Computed values

Within DFT (r2SCAN), LiAg [I4$_{1}$/amd, #141] is found to have an interband contribution to ε$_{2}$ at 0.5 eV of 46, an interband contribution to ε$_{2}$ at 0.75 eV of 49, an interband contribution to ε$_{2}$ at 1 eV of 27, an interband contribution to ε$_{2}$ at 1.25 eV of 16, an interband contribution to ε$_{2}$ at 1.5 eV of 9.2 and an interband contribution to ε$_{2}$ at 2 eV of 6.5. SiCl$_{4}$ [I$\bar{4}$3m, #217] (at 1 GPa) was studied in r2SCAN+D4, where its average electron effective mass equals 0.82 m_e. Within r2SCAN+rVV10, a RuSb$_{2}$(110) [Pnnm]/TaRuSb(110) [F$\bar{4}$3m] junction is found to have a work of separation per unit area of 1.93 J/m², a shortest nearest-neighbour distance across the interface of 2.51 Å and a dipole potential step across the interface of 0.20 eV. Within DFT (r2SCAN), LuCuW$_{2}$O$_{8}$ [P2/c, #13] is found to have an average electron effective mass of 3.20 m_e. NbVWMo [F$\bar{4}$3m, #216] was studied in DFT (r2SCAN), where its bare Drude plasma energy equals 7.56 eV, its lowest plasmon frequency equals 11.50 eV, its LSPR quality factor −ε′/ε″ (λ = 633 nm) equals 0.03, its fraction of incident sunlight absorbed by an opaque specimen equals 34 %, its fraction of daylight transmitted by a 10-nm-thick film equals 16 % and its average interband contribution to Im(ε) in the 800–2500 nm range equals 32. Within the study of a defect (r2SCAN, against HSE06's band edges, with one trapped carrier's self-interaction removed), Mo$_\text{Te}$ in BaTe$_{2}$O$_{6}$ [Cmcm, #63] is found to have a ΔH$_{f}$ of the defect at E$_{F}$ = E$_{VBM}$ + E$_{g}$/2 in its most favorable growth limit of 1.14 eV and a mid-gap defect formation energy minimised over sites and allowed chemical potentials of 1.14 eV. MgPdInSb$_{3}$ [P3m1, #156] was studied in r2SCAN+rVV10, where its theoretical E$_{gap}$ equals 0.00 eV. Within r2SCAN+rVV10, Sr$_{2}$PdCuSb$_{2}$ [P$\bar{6}$m2, #187] is found to have a bare Drude plasma energy of 3.49 eV, an unscreened plasma energy (minimum over polarisation directions) of 0.21 eV, a lowest plasmon frequency of 1.38 eV, an extent of the optically clear region above the plasmon energy of 0.00 eV, a fraction of incident sunlight absorbed by an opaque specimen of 57 % and a fraction of daylight transmitted by a 10-nm-thick film of 38 %. Within DFT (r2SCAN), Ag$_{2}$Te$_{4}$O$_{11}$ [P$\bar{1}$, #2] is found to have an average electron effective mass of 1.10 m_e. Within r2SCAN+rVV10, CsCaErBr$_{6}$ [P312, #149] (remark: 4f levels left out) is found to have an energy above the convex hull of 30 meV atom⁻¹ and a crystal density of 3.77 g cm⁻³. Within DFT (r2SCAN), SrNiZnGe$_{2}$ [I$\bar{4}$m2, #119] is found to have a bulk modulus B of 79 GPa. GdYBr$_{6}$ [C2, #5] was studied in r2SCAN+rVV10, where its magnetic polarization J equals 0.29 T.